Formula, Symmetry, Theory, Result
hexagonal LaCd₂, P6/mmm, r2SCAN meta-GGA, cell volume V (3 atoms) 80.40 Å³; volume per atom 26.80 Å³
orthorhombic CaLa₂B₂N₄, Immm, r2SCAN meta-GGA, volume of the conventional unit cell 252.9 Å³; number of formula units Z 2
orthorhombic HfInSn, Cmcm, r2SCAN meta-GGA, cell volume V (12 atoms) 266.7 Å³
orthorhombic BaZrSe₃, Pnma, r²SCANh, cell volume V (20 atoms) 568.2 Å³
B3 AlP, -, r²SCAN+D3(BJ)-ATM, volume of the conventional unit cell 162.8 Å³; number of atoms in the cell 8
hexagonal TiMoN₂, P6̄, DFT (PBEsol), unit cell volume (Z = 3) 123.0 Å³
triclinic Si₅Ge₃N₁₆, P1̄, HSE06 hybrid DFT, cell volume 183.0 Å³; number of formula units Z 1
monoclinic Sc₆Sn₂SiTe₃, C2/m, r2SCAN meta-GGA, volume of the conventional unit cell 598.5 Å³; number of atoms in the cell 24; volume per atom 24.94 Å³
Sn2GeSi, Pmm2, DFT-LDA, cell volume V (4 atoms) 105.7 Å³
orthorhombic InCl₃, Cmc2₁, DFT (PBE), cell volume 1034 Å³; number of formula units Z 8
trigonal Ra₂CdWO₆, P3̄m1, r²SCANh, unit cell volume (Z = 1) 175.3 Å³; volume per atom 17.53 Å³
Nb3N, P-6m2, r²SCAN+SOC, unit cell volume 59.74 Å³; number of atoms in the cell 4; volume per atom 14.94 Å³